Computed values

Crystal  Space group  Method  Result
delta-TaNi$_3$  -  SevenNet-l3i5 (machine-learned potential)  volume of the unit cell (8 atoms) 98.45 Å³; volume per atom 12.31 Å³
WPt$_2$Se$_4$Te$_2$  C2/m, No. 12  optPBE-vdW  volume of the unit cell (Z = 2) 440.2 Å³
B5Bi2As2Sb  R3m  DFT (PBEsol)  volume of the unit cell (hexagonal axes, Z = 3) 510.5 Å³
LiGe  I4$_1$/a, No. 88  DFT (PBE)  volume of the unit cell 563.4 Å³; number of formula units Z 16; volume per atom 17.61 Å³
Y$_5$Sn$_3$  P6$_3$/mcm, No. 193  r2SCAN meta-GGA  volume of the unit cell (Z = 2) 458.2 Å³; volume per atom 28.64 Å³
Mn$_5$CrO$_8$  C2/m, No. 12  r2SCAN+U  volume of the unit cell 311.1 Å³; number of formula units Z 2
Ba$_2$GaAl$_3$  Pmm2, No. 25  r2SCAN meta-GGA  volume of the unit cell 183.9 Å³; number of formula units Z 1
Pb$_{16}$CrTi$_{15}$O$_{48}$  I4/mmm, No. 139  r2SCANh  volume of the unit cell (Z = 2) 1931 Å³
cubic TiO  -  MACE-MPA-0 (machine-learned potential)  volume of the unit cell (Z = 4) 77.29 Å³
SmMn4Cu5Si4  I4/mcm  DFT (PBE)  volume of the unit cell (Z = 4) 761.6 Å³
Sc$_3$AlN$_4$  P2/m, No. 10  PET-OMAD-S (machine-learned potential)  volume of the unit cell 168.0 Å³; number of formula units Z 2
Ga$_2$B$_2$As$_3$Sb  R3m, No. 160  r2SCAN meta-GGA  volume of the unit cell (hexagonal axes) 463.0 Å³; number of atoms in the cell 24